Simulation summary

crystal  symmetry  case  method  remark  result
Sn2Hf6Ge  -  (10-10)-oriented film, around 13 Å in thickness, indices relative to the ordered structure's axes, outermost Sn exchanged for Pb  PBEsol  -  work function φ 4.03 eV
HgZnAg8Ba2  P-6m2  -  PET-MAD-S 1.6 (machine-learned potential)  -  Voigt–Reuss–Hill shear modulus 19.51 GPa; E_VRH 52.41 GPa; second-order elastic constant C11 75.17 GPa; second-order elastic constant C12 40.56 GPa; second-order elastic constant C13 45.36 GPa; second-order elastic constant C33 92.31 GPa
Zn2Hg2CdSe5  I-4m2  under biaxial strain of -2% in the (001) plane  r2SCAN  -  lowest zone-center optical phonon frequency (negative if imaginary) 17.36 1/cm
amorphous Si93Ti7 oxide  -  -  r2SCAN+rVV10  a learned potential made the glass; the cells have voids  specific heat capacity in the harmonic approximation at 100 K 0.260 J/g·K; specific heat capacity in the harmonic approximation at 150 K 0.408 J/g·K; specific heat capacity in the harmonic approximation at 200 K 0.532 J/g·K; specific heat capacity in the harmonic approximation at 250 K 0.637 J/g·K; specific heat capacity in the harmonic approximation at 300 K 0.726 J/g·K; specific heat capacity in the harmonic approximation at 400 K 0.861 J/g·K
BiCu3Mn4O12  Im-3  -  r2SCAN  -  ⟨μ_spin(Mn)⟩ including induced moments 2.49 Bohr magnetons
Cr2ErTlO8  P-3m1  -  HSE06  4f levels left out  calculated minimum vertical gap between the valence and conduction bands 3.97 eV; calculated E_g^SOC 3.84 eV; calculated smallest same-k valence-to-conduction gap with SOC 3.96 eV
GaAlN2  P3m1  SL with (m, n) = (2, 2)  r2SCAN  -  volumetric mass density 4.753 g cm⁻³; average nearest-neighbor distance 1.909 angstrom; length of lattice vector a 3.144 angstrom; c-axis lattice parameter 10.18 angstrom; mean nearest-neighbour (NN) distance of aluminum for a coordination number of 4 1.903 angstrom; mean nearest-neighbour (NN) distance of gallium for a coordination number of 4 1.937 angstrom
Cu9V4O18Cl2  P-1  -  r2SCAN  -  bulk modulus B_0 60 GPa
SrCa5Se6  C2/m  electrons  r2SCAN with spin–orbit coupling  -  largest ratio of power factor to scattering time at 300 K 11 ×10¹⁰ W/(m K² s); largest ratio of power factor to scattering time at 600 K 29 ×10¹⁰ W/(m K² s); largest ratio of power factor to scattering time at 900 K 49 ×10¹⁰ W/(m K² s)
TiP  Fm-3m  -  r2SCAN  -  cell volume per atom 15.5 Å³ per atom
PdRh8  I4/mmm  -  r2SCAN  -  shear modulus G 145 GPa; modulus of elasticity in tension 368 GPa
Mg2TiRh3  Cmmm  -  r2SCAN  -  Ti 3d projected DOS at the Fermi level (states/eV per Ti atom) 0.37; Rh 4d projected DOS at the Fermi level (states/eV per Rh atom) 0.29
Rh2TaYSb2  Pmn21  -  r2SCAN shifted to the HSE06 gap  -  calculated onset–gap separation (E_onset − E_gap) 0.48 eV; direct optical absorption onset E_onset at 10 μm⁻¹ 2.04 eV; linear absorption coefficient (direct transitions, 589 nm) 13 per μm; theoretical maximum power conversion efficiency of a 0.5 μm thick solar cell from direct absorption 18.7 %
Sn2IrRhMg4  P-6m2  -  r2SCAN  -  unscreened Drude plasma frequency ħω_p 4.95 eV; minimum unscreened ħω_p over polarizations 2.42 eV; lowest volume plasmon energy E_p 14.05 eV; plasmonic figure of merit −ε′/ε″ at 633 nm 0.12; solar absorptance at zero transmittance 47 %; daylight transmittance of a 10 nm film 37 %
PbSb2Te4  R-3m  -  r2SCAN+rVV10  -  average partial charge on lead by Bader partitioning 0.70 e; average partial charge on antimony by Bader partitioning 0.62 e; average partial charge on tellurium by Bader partitioning -0.49 e
L21 InCu2Sc  -  (110) surface, InCu2Sc termination above InCu2Sc  r2SCAN  -  work function φ 4.05 eV
PtCo4Fe  P6/mmm  -  r2SCAN  -  magnetic moment per atom 1.80 μB/atom
Ti3Zr2Pb5O15  Pmm2  point defect V_O, Wyckoff site 2h, x = 0.5, y = 0.1, z = 0.89, growth conditions giving the lowest defect formation energy  r2SCAN with HSE06 band edges  further charges may be stable  energy of formation for net charge +2 with the electron chemical potential at the VBM -2.94 eV; energy of formation for net charge +1 with the electron chemical potential at the VBM 0.09 eV; energy of formation for net charge 0 with the electron chemical potential at the VBM 2.57 eV
In2Te3  -  point defect Al_In (site 1 of 2) in a sheet, 1 out of 14  r2SCAN  -  ionisation energy 4.83 eV
Al3Ni2U  P6/mmm  -  r2SCAN  -  interband contribution to ε_2 at 0.5 eV 41; interband contribution to ε_2 at 0.75 eV 47; interband contribution to ε_2 at 1 eV 46; interband contribution to ε_2 at 1.25 eV 33; interband contribution to ε_2 at 1.5 eV 24; interband contribution to ε_2 at 2 eV 21
MoPbRbF6  Imma  -  r2SCAN+U  -  first-neighbor distance r(Mo–F) 2.05 angstrom; first-neighbor distance r(Pb–F) 2.40 angstrom; first-neighbor distance r(Rb–F) 3.04 angstrom
Co10Ge3O16  R-3m  -  r2SCAN+U  -  average partial charge on cobalt by Bader partitioning 1.39 e; average partial charge on germanium by Bader partitioning 2.45 e; average partial charge on oxygen by Bader partitioning -1.33 e
BaKB5O9  P21/c  r²SCAN-relaxed geometry  HSE06  -  calculated band gap E_g 6.81 eV
P63/mmc InGaO3(11-20) on Ia-3 Mg3P2(100)  -  -  r2SCAN+rVV10 with HSE06 band edges  -  valence-band offset (InGaO3 minus Mg3P2) -2.59 eV; conduction-band offset (InGaO3 minus Mg3P2) -1.53 eV
ZnLuRbSe3  Cmcm  -  an optimally tuned hybrid with spin-orbit coupling  -  calculated band gap E_g 3.76 eV
Zn2RhSc  I4/mmm  lattice fixed to that of ScRhCu2  HSE06  -  D(E) averaged from about 0.2 eV below to about 0.2 eV above E_F 0.207 states/eV per atom; average Fermi velocity 9.597 10⁵ m/s
P63/mmc Ta2GaC(0001) on P4/nmm PrOBr(001)  -  -  r2SCAN+rVV10 with HSE06 band edges  this method failed a lab check: a barrier's change between two metals on one substrate; 4f levels left out  n-SBH 1.44 eV; p-SBH 3.93 eV
Ga12AgMg3  P4/mmm  -  r2SCAN  -  worst-axis resistivity scaling figure of merit ρ_0 × λ 10.1 ×10⁻¹⁶ Ω m²
SrPtGaAl2  I4mm  -  r2SCAN  -  average atomic basin volume of strontium from Bader analysis 18.2 Å3; average atomic basin volume of platinum from Bader analysis 35.4 Å3; average atomic basin volume of gallium from Bader analysis 26.7 Å3; average atomic basin volume of aluminum from Bader analysis 10.6 Å3
Ti2FePdPt2Al2  P-4m2  -  r2SCAN  -  asymmetry parameter η of the Pd EFG tensor 0.00; magnitude of C_Q(Pd) 15.0 MHz; maximum palladium nuclear quadrupole resonance (NQR) frequency 4.49 MHz; V_zz(Al) -0.21 ×10²¹ V/m²; asymmetry parameter η of the Al EFG tensor 0.03; magnitude of C_Q(Al) 0.759 MHz
CuCo2Hf3  Cmmm  -  r2SCAN  -  density of states at the Fermi energy including spin-orbit interaction 0.46 per eV per atom; cohesive energy per atom with spin-orbit coupling (SOC) 5.51 eV/atom
Ni2SmSb2  P4/nmm  -  r2SCAN  -  intraband plasma frequency 3.82 eV; rms band velocity at the Fermi level 5.36 ×10⁵ m/s; ρλ 19.3 ×10⁻¹⁶ Ω m²; lowest Drude plasma frequency 3.29 eV; ω_p,max 4.05 eV; ρ_0λ along the best axis 16.7 ×10⁻¹⁶ Ω m²